DFT results

magnesium hafnium nitride (MgHf2N3) (Immm, #71)
functional: DFT (r2SCAN)
formation energy per atom: -1.79 eV/atom

W(PO4)F (C2/c), (110) surface, ending in half a plane of W over F
functional: r²SCAN+U
energy separation of unfilled surface states below the conduction-band bottom: 0.24 eV
direction-averaged surface stress (tensile positive): 0.2 N/m

sodium thallium oxide (NaTlO2) (R-3m, #166), spin polarisation off
functional: r²SCAN+U
formation energy per atom: -1.29 eV/atom

MgYPt2 (Fm-3m), neutral Y vacancy, 32-atom cell
functional: DFT (r2SCAN)
mean radial shift ⟨Δr⟩ of the defect's first neighbours (negative if inward): -0.198 Å
largest atomic shift in the host crystal: 0.807 Å